Calculated properties

Q: What does PBEsol give for AuAgC4P4 in P2/c?
A: The cell volume V is 458.1 Å³ and the number of atoms in the cell is 20.